First-principles data

InAl2PAs2 in I-4m2 (+1.5% biaxial strain in the (001) plane) was studied in GGA-PBEsol, where its out-of-plane strain ε⊥ for the (001) orientation equals -1.679 %. Na3As-type Li3P was studied in GGA-PBEsol (remark: doubtful), where its shortest center-to-vertex distance in the P coordination polyhedron equals 2.425 Å. Within r2SCAN meta-GGA, HfZrS2 in P63/mmc is found to have a crystallographic density Dx of 7.83 g/cc, a decomposition energy (negative if stable) of 328 meV per atom, an atomisation energy per atom of 5.94 eV per atom and an electronic DOS g(EF) of 0.55 per eV per atom. PaPt2Ga in Pnma was studied in r2SCAN meta-GGA, where its formation enthalpy equals -1.0 eV per atom.